Cs2CdSiSe4 (space group Pca21), temperature: 300
functional: r2SCAN+rVV10
mean κ_lat at 300 K with no phonon–isotope scattering (r2SCAN phonon BTE): 0.33 W/m-K
4-phonon to total scattering rate ratio for heat-carrying modes (phonon BTE, r2SCAN, 300 K): 14.6 %
r2SCAN BTE mean free path Λ50 at 50% thermal conductivity accumulation at 300 K: 14.8 nm